Simulation summary

Compound & Space group & Functional & Energy above the hull (EAH) [meV/atom] & E_coh [eV/atom] & ρ [g/cc] \\
\hline
orthorhombic Cl7 Ge2 Li3 & #36 & r2SCAN & 58 & 3.23 & 2.55 \\